{"formula": "CdPb3SeTe3", "sg": "P4/mmm", "xc": "PW91", "cell volume (Z = 1) [Å³]": 262.9}
{"formula": "TiNiGe2Si2", "sg": "C2", "xc": "DFT (PBEsol)", "conventional cell volume (Z = 2) [Å³]": 169.1}